DFT results

PBEsol+D3 gives BaIBr (F-43m) a conventional cell volume (12 atoms) of 490.5 Å³.

r2SCAN meta-GGA gives In2YSr (P4/mmm) a conventional cell volume (Z = 1) of 118.9 Å³ and a volume per atom of 29.73 Å³.

PW91 gives Sn2CaSrO6 (P4/mmm) a conventional cell volume of 139.1 Å³ and a number of formula units Z of 1.

HSE06 hybrid DFT predicts that Ir3CoBa2As4 (C222) has a conventional cell volume of 420.2 Å³, a number of formula units Z of 2 and a volume per atom of 21.01 Å³.

MACE-MPA-0 (machine-learned potential) predicts that antifluorite Rh2P has a conventional cell volume of 168.4 Å³, a number of atoms in the cell of 12 and a volume per atom of 14.03 Å³.

r2SCAN+rVV10 predicts that Ba2N (I4/mcm) has a conventional cell volume (Z = 4) of 408.8 Å³ and a volume per atom of 34.07 Å³.

r2SCAN meta-GGA predicts that Al2HfP2Se2 (P-3m1) has a conventional cell volume (7 atoms) of 165.3 Å³.

r2SCAN meta-GGA predicts that Bi2Ba3K3Sb (Imm2) has a conventional cell volume (Z = 2) of 867.1 Å³.

r2SCAN meta-GGA predicts that MgHf15Ge16 (Cm) has a conventional cell volume of 1166 Å³ and a number of atoms in the cell of 64.

r2SCAN meta-GGA gives SnGe5 (Imm2) a conventional cell volume (12 atoms) of 296.8 Å³.

DFT (PBEsol) predicts that Zn4MgS5 (R3m) has a conventional cell volume (hexagonal axes) of 595.2 Å³, a number of formula units Z of 3 and a volume per atom of 19.84 Å³.

SevenNet-0 (machine-learned potential) predicts that Zr2PdSi2 (P4/mbm) has a conventional cell volume (Z = 2) of 170.8 Å³.

SevenNet-0 (machine-learned potential) predicts that FeLiSi2O6 pyroxene (C2/c) (remark: not the ground state) has a conventional cell volume of 433.7 Å³ and a number of formula units Z of 4.

HSE06 hybrid DFT gives Cs2BaPtO4 (I-4m2) a conventional cell volume (Z = 2) of 327.3 Å³ and a volume per atom of 20.46 Å³.

DFT-LDA predicts that CIN (R3m) has a conventional cell volume (hexagonal axes, 9 atoms) of 203.4 Å³.

r2SCAN meta-GGA gives Al3Cr4Ta (P4/mmm) a conventional cell volume of 114.8 Å³ and a number of atoms in the cell of 8.

optB88-vdW predicts that Al2Ir (Fm-3m) has a conventional cell volume (Z = 4) of 208.9 Å³ and a volume per atom of 17.41 Å³.

PBE+D3(BJ) gives SnHf3Se3S5 (Cm) a conventional cell volume (Z = 2) of 552.7 Å³ and a volume per atom of 23.03 Å³.

DFT-LDA predicts that CaTiBr6 (R-3) has a conventional cell volume (hexagonal axes, 24 atoms) of 650.0 Å³.

vdW-DF-C09 gives rhombohedral Sb (R-3m) a conventional cell volume (hexagonal axes, 6 atoms) of 185.2 Å³.

r2SCAN meta-GGA gives Zn2Fe6LiGe4 (P6/mmm) a conventional cell volume (Z = 1) of 180.6 Å³.

PET-OMat-S (machine-learned potential) gives Cu4Pt5W (P4/mmm) a conventional cell volume of 141.7 Å³ and a number of atoms in the cell of 10.

PET-OMAD-S (machine-learned potential) gives HfTi2CN2 (Imm2) a conventional cell volume of 123.4 Å³ and a number of atoms in the cell of 12.

r2SCAN meta-GGA gives Au3Rb3As2 (R-3m) a conventional cell volume (hexagonal axes) of 729.1 Å³ and a number of atoms in the cell of 24.

DFT (PBE) gives Al2Ga2InN5 (Cm) a conventional cell volume of 240.7 Å³ and a number of formula units Z of 2.

r2SCAN meta-GGA gives NiSc2Si2 (C2/m) a conventional cell volume of 322.2 Å³ and a number of atoms in the cell of 20.

r2SCAN meta-GGA gives SrB2H6 (R-3) a conventional cell volume (hexagonal axes, 27 atoms) of 248.9 Å³ and a volume per atom of 9.220 Å³.

DFT (PBE) gives NaInSi2O6 (C2/c) a conventional cell volume (40 atoms) of 482.8 Å³ and a volume per atom of 12.07 Å³.

DFT (PBE) predicts that CoCdSb4 (P21/c) has a conventional cell volume (Z = 2) of 293.2 Å³.

DFT (PBEsol) gives Au2Rb4HCl (P2/m) a conventional cell volume of 286.0 Å³ and a number of atoms in the cell of 8.

SevenNet-l3i5 (machine-learned potential) predicts that NbTaLu2O8 (C2) has a conventional cell volume of 289.5 Å³ and a number of formula units Z of 2.

MACE-MPA-0 (machine-learned potential) gives Ga4Ni2CoCa (R-3m) a conventional cell volume (hexagonal axes) of 382.8 Å³ and a number of formula units Z of 3.